r²SCAN+rVV10 run on Ba4Bi2S (C2/m, monoclinic) finished: S quadrupolar coupling constant CQ (absolute value) = 3.43 MHz, highest NQR transition frequency for S = 1.73 MHz
r²SCAN+U run on SrLaMnSbO6 (Pc) finished: La quadrupolar coupling constant CQ (absolute value) = 56.9 MHz, highest NQR transition frequency for La = 12.1 MHz, principal EFG component Vzz at the Mn site = 0.46 ×10²¹ V/m², EFG asymmetry parameter η at the Mn site = 0.88, Mn quadrupolar coupling constant CQ (absolute value) = 3.67 MHz, highest NQR transition frequency for Mn = 0.992 MHz
r²SCAN run on BaRhO2 (Cmcm, orthorhombic) finished: O quadrupolar coupling constant CQ (absolute value) = 5.00 MHz, highest NQR transition frequency for O = 1.49 MHz
r²SCAN+rVV10 run on NaBa4Bi3O (I4/mcm, tetragonal) finished: Ba quadrupolar coupling constant CQ (absolute value) = 52.2 MHz, highest NQR transition frequency for Ba = 29.6 MHz, principal EFG component Vzz at the O site = -0.28 ×10²¹ V/m², EFG asymmetry parameter η at the O site = 0.00, O quadrupolar coupling constant CQ (absolute value) = 0.173 MHz, highest NQR transition frequency for O = 0.052 MHz
r²SCAN+U run on NiGaBO4 (Cmcm, orthorhombic) finished: Ga quadrupolar coupling constant CQ (absolute value) = 35.2 MHz, highest NQR transition frequency for Ga = 20.1 MHz, principal EFG component Vzz at the B site = -0.53 ×10²¹ V/m², EFG asymmetry parameter η at the B site = 0.71, B quadrupolar coupling constant CQ (absolute value) = 0.518 MHz, highest NQR transition frequency for B = 0.280 MHz
r²SCAN run on La12Ni6Sb (Im-3) finished: Ni quadrupolar coupling constant CQ (absolute value) = 27.8 MHz, highest NQR transition frequency for Ni = 14.4 MHz, principal EFG component Vzz at the Sb site = 0.00 ×10²¹ V/m²
r²SCAN run on Y4In2O (I4/mmm, tetragonal) finished: O quadrupolar coupling constant CQ (absolute value) = 2.52 MHz, highest NQR transition frequency for O = 0.756 MHz
r²SCAN run on Sr2Pt6Ge3 (P-62m) finished: Ge quadrupolar coupling constant CQ (absolute value) = 37.0 MHz, highest NQR transition frequency for Ge = 5.97 MHz